## NiAu4(110) surface in I4/m, #87, 4.5 Å thin film
PBEsol+DMFT results
electronic heat capacity coefficient γ: 16.975 mJ/(mol K²)

## Ru2Co3PtAl2 in Pmmm, #47
PBEsol+DMFT results
electronic heat capacity coefficient γ: 31.560 mJ/(mol K²)

## Zr2TiPt4Si4 in Immm, #71, [010] axis strained uniaxially by -2.4%
PBEsol+DMFT results
electronic heat capacity coefficient γ: 7.39 mJ/(mol K²)

## TiGa2 in Cmmm, -1.2% uniaxial strain along [010]
PBEsol+DMFT results
electronic heat capacity coefficient γ: 2.886 mJ/(mol K²)